Within revPBE+D3, rock salt lithium chloride is found to have a TO phonon wavenumber at the Brillouin zone centre of 232 1/cm. In experiments on it, the zone-centre TO phonon is 191 cm⁻¹ (infrared reflectivity oscillator fit).
Within revPBE, orthorhombic caesium sulphate (remark: the highest polar mode's) is found to have a TO phonon wavenumber at the Brillouin zone centre of 1056 1/cm.
cubic gallium monoarsenide was studied in vdW-DF-cx, where its TO phonon wavenumber at the Brillouin zone centre equals 261 1/cm. As measured, it has a zone-centre TO phonon of 271 cm⁻¹ (300 K, absorption spectra).
zircon-type scandium(III) phosphate was studied in DFT-HSE06 (remark: the highest polar mode's), where its TO phonon wavenumber at the Brillouin zone centre equals 1091 1/cm.
rock salt potassium iodide was studied in r2SCAN+rVV10, where its TO phonon wavenumber at the Brillouin zone centre equals 110 1/cm. In the lab, it shows a zone-centre TO phonon of 101 cm⁻¹ (cubic).